At the r2SCAN meta-GGA level, NiRu₃As₆P₂ [No. 10] shows a plasma frequency ωp of 2.48 eV, a square root of the mean-square Fermi velocity of 3.06 ×10⁵ m/s, a resistivity–mean free path product (ρλ) of 29.4 ×10⁻¹⁶ Ω m², a smallest intraband plasma frequency of 1.59 eV, a highest plasma frequency ωp in any direction of 3.32 eV and a product of resistivity and electron mean free path along the most favourable axis of 19.9 ×10⁻¹⁶ Ω m².